At the r2SCAN level, VMgCl6 (R-3) shows a unit cell volume (hexagonal axes, Z = 3) of 526.4 Å³.
At the PBE level, LuNaCs2Cl6 (P-3m1) shows a unit cell volume (Z = 1) of 344.5 Å³ and a volume per atom of 34.45 Å³.
According to MACE-MPA-0 (machine-learned potential), CuGd2O4 (I4/mmm) has a unit cell volume (Z = 2) of 182.2 Å³.
According to r2SCAN, Ni2ZnLi3Na3O6 (P31m) has a unit cell volume (15 atoms) of 158.1 Å³.